Computed values

Formula, Space group, Case, Method, Remark, Result, experiment
bismuth indium telluride BiInTe, No. 62, -, "r2SCAN+rVV10, harmonic", -, "upper-to-lower edge frequency ratio of the lowest phonon band gap (r2SCAN, 1 if no gap) 1.2; r2SCAN ZPE 17.5 meV atom⁻¹; r2SCAN vibrational entropy at 298 K 147.3 J/(mol K)", -
V-Mn-Fe compound V3Mn2Fe, No. 65, -, PBEsol+DMFT at 600 K with a fixed double counting, -, magnetic-ion PDOS normalized to the total DOS at the poorer DMFT gap edge (0 when the gap is absent or determined by a wide band) 0.00 %; electronic heat capacity coefficient by DMFT 30 mJ/(mol K²), -
Cs2CrF6, Fm-3m, -, r2SCAN+U, -, C_V at 50 K 75.6 J/(mol K); C_V at 100 K 119.7 J/(mol K); C_V at 200 K 170.1 J/(mol K); C_V at 298 K 193.5 J/(mol K); C_V at 600 K 215.1 J/(mol K); C_V at 1000 K 221.4 J/(mol K), -
Ag2ZrIn, Fm-3m, -, DFT-r2SCAN, -, E_hull 60 meV atom⁻¹; cohesive energy per atom 3.61 eV atom⁻¹; DOS at E_F 0.36 per eV per atom; band-structure Sommerfeld coefficient γ_band 3.40 mJ/(mol K²); D_calc 9.08 g/cm^3, -
amorphous Te0.72Ge0.28, -, -, r2SCAN+rVV10, a learned potential made the glass, phonon entropy at room temperature 5.77 k_B per atom; zero-point vibrational energy (ZPVE) 19.6 meV atom⁻¹, -
zinc-blende indium nitride (InN), -, -, PET-OMAD-S (machine-learned potential), -, coefficient of linear expansion at room temperature averaged over the three principal axes 4.005 ×10⁻⁶ K⁻¹; Grüneisen coefficient at a temperature of 300 K 0.750; C_p at room temperature 39.36 J/(mol K); 298.15 K entropy 46.20 J/(mol K), "InN (hexagonal, P63mc): standard entropy = 43.5 J/(mol K) (298 K); InN (wurtzite, P63mc): linear thermal expansion coefficient = 3.8 10⁻⁶/K (298 K), heat capacity = 41.87 J/(mol K) (300 K)"
EuHBr (europium hydride bromide), No. 129, -, DFT-r2SCAN, -, vibrational entropy at 50 K 16.5 J/(mol K); vibrational entropy at 100 K 42.0 J/(mol K); vibrational entropy at 200 K 74.1 J/(mol K); vibrational entropy at 298 K 95.1 J/(mol K); vibrational entropy at 600 K 138.6 J/(mol K); vibrational entropy at 1000 K 174.0 J/(mol K), -
nickel cobalt oxide NiCoO2, No. 166, +1.2% biaxial strain in the (0001) plane, PBEsol+DMFT, -, Sommerfeld constant 35.716 mJ/(mol K²), -